DFT results

Sc2ZrIn (space group P4/mmm), +1% biaxial strain in the (001) plane by PET-OMAD-S (machine-learned potential) (remark: doubtful: it relaxed to a cell whose proportions differ from the given one's by over 8%; without LO-TO splitting) -> highest phonon wavenumber at q = 0 (without LO–TO splitting) 185 cm^-1
monoclinic Cu2S3Si (space group Cc, No. 9) by DFT-r2SCAN (remark: without LO-TO splitting) -> highest phonon wavenumber at q = 0 (without LO–TO splitting) 555 cm^-1